Simulation summary

formula & space group & method & result \\
\hline
MnUF$_{6}$·3H$_{2}$O & C2/c & r2SCAN+U & local magnetic moment on Mn 4.23 Bohr magnetons; local magnetic moment on U 1.71 Bohr magnetons \\
Cs$_{3}$Np$_{3}$Se$_{8}$Sn & R-3m & r2SCAN+rVV10 & local magnetic moment on Np 3.53 Bohr magnetons \\
CuNiS$_{4}$ & C2/c & r2SCAN+rVV10 & local magnetic moment on Cu 0.18 Bohr magnetons; local magnetic moment on Ni 0.28 Bohr magnetons \\
CrPt$_{12}$Ti$_{3}$ & P4/mmm & r2SCAN & local magnetic moment on Cr 3.40 Bohr magnetons \\
Ag$_{2}$Pd$_{6}$Pt & C2/m & r2SCAN & local magnetic moment on Pt 0.43 Bohr magnetons \\
KCeCdCl6 & P-31c & r2SCAN+U & local magnetic moment on Ce 0.99 Bohr magnetons \\
CeRuPO & P4/nmm & r2SCAN & local magnetic moment on Ce 0.65 Bohr magnetons \\
Cm$_{2}$Sb & I4/mmm & r2SCAN+rVV10 & local magnetic moment on Sb -0.11 Bohr magnetons \\
Bi$_{3}$Pd$_{12}$V & P4/mmm & r2SCAN & local magnetic moment on V 1.96 Bohr magnetons \\
Ba$_{2}$Pd$_{4}$RhSb$_{3}$ & P-4m2 & r2SCAN & local magnetic moment on Rh 0.76 Bohr magnetons \\
C$_{3}$Cr$_{2}$Mo$_{4}$Zn$_{3}$ & C2/c & r2SCAN & local magnetic moment on Cr 1.81 Bohr magnetons \\
Ni9CuGa2 & P4/mmm & r2SCAN & local magnetic moment on Cu 0.08 Bohr magnetons \\